DFT results

HfMnNiZn2Ge4 in P-4m2
functional: r2SCAN meta-GGA
V/N: 16.0 Å^3/atom